Y3Pd2Zn in P4/mmm / r2SCAN / cell volume per atom: 21.8 Å3/atom
YPd3Au3 in R-3 / r2SCAN / real part ε1 of the complex permittivity for 633 nm light: -3.1 / absorptive part ε2 of the complex permittivity for 633 nm light: 18
YIn(BO3)2 in R-3 / r2SCAN / electron effective mass in the ab plane: 0.55 m_e / electron effective mass along c: 0.80 m_e
SrCaPdCu in Amm2 / r2SCAN / energy width ΔE of the hyperbolic window: 0.00 eV / average interband dielectric loss factor ε″ over the 800–2500 nm band: 20
Zr2CoAg in P4/mmm / r2SCAN / CIELAB lightness L*: 75 / CIELAB a*: -1 / color parameter b*: 8 / C*ab: 8
Gd3GaN in Pm-3m / r2SCAN / magnetization: 2.30 T / Fermi-level spin polarization: 43 %
Ca3ErTi4O12 in Pm / HSE06 (remark: 4f levels left out) / computed bandgap energy: 0.00 eV
CuCoGaO4 in Imma / r2SCAN+U / highest spin moment in any atom-centred sphere: 2.48 Bohr magnetons / ΔE (lowest non-altermagnetic order minus lowest altermagnetic order): -46 meV per magnetic atom
Au3CuCl4 in I-42m, at the lattice parameters of Ag3CuCl4 / r2SCAN / computed bandgap energy: 0.00 eV
BaLaMg10 in Pmmm / r2SCAN / Mg–Mg nearest-neighbor distance: 3.01 Å / nearest-neighbour bond length d(La–Mg): 3.48 Å / nearest-neighbour bond length d(Ba–Mg): 3.62 Å
tungsten in Im-3m, diffusion of W-site Cr via W vacancies, bcc / r2SCAN (remark: The final single points moved r2SCAN's barrier by +0.25 eV, so it depends on the k-points, or on which electronic state a run finds) / migration barrier in all three dimensions: 1.85 eV / highest saddle-point energy for solute jumps: 1.39 eV / Ea for diffusion: 5.51 eV / single-vacancy formation energy: 3.67 eV / Eb(sol–vac) (attraction positive): 0.01 eV [measured: W (phase not stated): activation energy of diffusion 546 kJ/mol (for Cr, 1909 to 2658 K)]
Zr5Mn4Ir in P4/mmm / r2SCAN / intensity reflection coefficient at 450 nm: 52 % / intensity reflection coefficient at 550 nm: 61 % / intensity reflection coefficient at 633 nm: 64 % / intensity reflection coefficient at 650 nm: 63 %
CaHfTi2O7 in P-1, Hf on Ca's site, site 2i at 0.25 0.5 0.5 / HSE06 (remark: further charges may be stable) / transition level ε(+/2+) measured from the VBM: 3.79 eV / transition level ε(+/2+) measured down from the CBM: 0.85 eV
V2Ni9Pd in P4/mmm / r2SCAN / highest spin moment in any atom-centred sphere: 0.55 Bohr magnetons
Zn2AlCr3S8 in R-3m / r2SCAN / square root of the c-axis mean-square displacement (MSD) of S at 298 K: 0.076 Å / u_rms,⊥c(S, 298 K): 0.076 Å
CsPbYO3 in P21/m / r2SCAN+rVV10 / nearest-neighbour bond length d(Pb–O): 2.19 Å / nearest-neighbour bond length d(Y–O): 2.26 Å / nearest-neighbour bond length d(Cs–O): 2.98 Å
α-BaCu2Se2 / r2SCAN / m*h,b: 0.28 m_e / hole effective mass along the c axis: 1.4 m_e / hole effective mass along the a axis: 1.7 m_e
Dy4RhIn in F-43m / r2SCAN / unscreened intraband plasma energy: 1.30 eV / lowest plasmon energy: 12.67 eV / solar absorptance of an opaque sample: 43 % / T_lum (film thickness 10 nm): 24 % / average interband dielectric loss factor ε″ over the 800–2500 nm band: 43
TiRh3In2 in Cmmm / r2SCAN / cell volume per atom: 16.0 Å3/atom
Tl2SrCuBr5 in Cmc21 / r2SCAN+rVV10 / occupation n_6s per Tl atom: 2.0 / occupied Tl 6s band center relative to the valence band maximum: -4.51 eV / occupation n_6p per Tl atom: 0.8 / occupation n_3d per Cu atom: 9.9 / occupied Cu 3d band center relative to the valence band maximum: -0.72 eV / occupation n_4p per Br atom: 5.5
Ag2SiTe3(001) surface in P21/c, top layer Ag, then Te, from the bulk band edges / r2SCAN+rVV10 / E_vac − E_CBM: 4.16 eV
Mn2RhPt in I4/mmm / r2SCAN / G: 86.7 GPa / modulus of elasticity: 221 GPa / Poisson's ratio ν: 0.28 / crystallographic density Dx: 11.9 g/cm³ / bulk modulus under hydrostatic loading: 164 GPa / elastic anisotropy (universal index): 0.66
AlSiP in Cm / PBEsol / cell volume per atom: 20.4 Å3/atom
Ag6Mo10O33 in P-1 / r2SCAN / 45 component of the elastic stiffness tensor in Voigt notation: 0.0 GPa / 46 component of the elastic stiffness tensor in Voigt notation: -6.5 GPa / 56 component of the elastic stiffness tensor in Voigt notation: -3.4 GPa
TlCuF4 in I4/mcm / r2SCAN / cell volume per atom: 13.7 Å3/atom
Y2CoAl3 in P63/mmc / r2SCAN / average cobalt spin moment with its induced spin polarisation included: 0.89 Bohr magnetons
Sc2RuRh in P4/mmm / r2SCAN / Bader volume averaged over Sc sites: 10.0 Å^3 / Bader volume averaged over Ru sites: 22.6 Å^3 / Bader volume averaged over Rh sites: 22.8 Å^3
CaY3Ag4 in P4/mmm / r2SCAN / electric field gradient (EFG) Vzz at calcium nuclei: -0.86 ×10²¹ V/m² / asymmetry parameter of the electric field gradient at Ca: 0.00 / magnitude of CQ(Ca): 0.851 MHz / position of the highest-frequency peak in the calcium NQR spectrum: 0.182 MHz
chalcopyrite BeSnP2 / r2SCAN+rVV10 / max. principal κL (300 K, BTE, r2SCAN): 36.43 W m-1 K-1 / gain in phonon thermal conductivity at room temperature on removing isotope scattering (r2SCAN with a dispersion correction): 17.97 %
chalcopyrite AuInS2 / r2SCAN / cell volume per atom: 24.2 Å3/atom
ErMoO4F in P21/c / r2SCAN / bulk modulus: 98 GPa
InSc3Ag2 in P4/mmm / HSE06 / bulk modulus: 80 GPa